DFT results

Sc2NiPd [Fm-3m]
functional: r2SCAN
calculated Eg: 0.00 eV

TbOF [R-3m]
functional: HSE06
net spin moment: 2.00 μB/atom

tetragonal CdSnAs2(100) grown on tetragonal CdSnP2(100), fit 2
functional: r2SCAN+rVV10
work of separation per unit interface area: 1.58 J/m^2
minimum film–substrate interatomic distance: 2.52 Å
interface dipole potential step: -0.12 eV

HfO2 [P-3m1], treated as non-magnetic
functional: r2SCAN
calculated Eg: 5.14 eV
experiment: HfO2 (phase not stated): band gap = 5.8 eV (approximate)